Calculated properties

Formula, System, Theory, Remark, Result, lab value
YPt2(110) on RbPrSe2(10-14), -, r²SCAN+rVV10 with HSE06 band edges, this method failed a lab check: a barrier's change between two metals on one substrate; 4f levels left out, Schottky barrier height for electrons 0.64 eV; Schottky barrier height for holes 1.87 eV, -
Ni3P(100) on tetragonal GeO2(100), -, r²SCAN+rVV10 with HSE06 band edges, this method failed a lab check: a barrier's change between two metals on one substrate, Schottky barrier height for electrons -0.04 eV; Schottky barrier height for holes 3.79 eV, -
TiO2(101) (rutile structure)–Zr(0001) interface, -, r²SCAN+rVV10 with HSE06 band edges, -, Schottky barrier height for electrons 0.23 eV, -
Ti5Te4(110) on Zn2PN3(100), -, r²SCAN+rVV10 with HSE06 band edges, this method failed a lab check: a barrier's change between two metals on one substrate, Schottky barrier height for electrons 1.92 eV; Schottky barrier height for holes 2.29 eV, -
film of MoAl5 on O-terminated diamond(111), -, r²SCAN with HSE06 band edges, this method failed its lab check, Schottky barrier height for electrons 3.03 eV; Schottky barrier height for holes 2.27 eV, -
LaMg3(111) on cubic HfO2(111), -, r²SCAN+rVV10 with HSE06 band edges, this method failed a lab check: a barrier's change between two metals on one substrate, Schottky barrier height for electrons 0.94 eV; Schottky barrier height for holes 4.50 eV, -
Pd2Si on SiGe(110), -, r²SCAN with HSE06 band edges, -, Schottky barrier height for electrons 0.76 eV; Schottky barrier height for holes 0.27 eV, -
H_i at the Pt(001)/GaN(0001) interface, 2D concentration of 1.42×10¹⁴ atoms per cm², r²SCAN, the cell has a built-in field; a lone dopant may differ; an idealized interface; this method failed its lab check on Si and Ge, Schottky barrier height for electrons 1.56 eV; valence-band Schottky barrier 0.79 eV, -
TiRu(110) on Bi2Se3O10(100), -, r²SCAN+rVV10 with HSE06 band edges, this method failed a lab check: a barrier's change between two metals on one substrate, Schottky barrier height for electrons 1.56 eV; Schottky barrier height for holes 3.13 eV, -
film of Ru on AlP(001), -, r²SCAN with HSE06 band edges, this method failed a lab check: a barrier's change between two contacts on one III–V crystal; this method failed a lab check: a barrier's change between two nitrides or other such compounds on Si or Ge, Schottky barrier height for electrons 0.78 eV; Schottky barrier height for holes 1.48 eV, -
monolayer SnO on PdBi2, -, r²SCAN+rVV10 with HSE06 band edges, "this method failed a lab check: a barrier's change between two contacts, against spectra", Schottky barrier height for electrons 1.502 eV; Schottky barrier height for holes 2.486 eV, -
Al(100) on CeO2(111), -, r²SCAN+rVV10 with HSE06 band edges, this method failed a lab check: a barrier's change between two metals on one substrate, Schottky barrier height for electrons 0.703 eV; Schottky barrier height for holes 2.77 eV, "Al on CeO2: Schottky barrier for electrons = 0.62 eV (film, from 400-500 K data, MOS capacitor on p-Si, Schottky emission J-E)"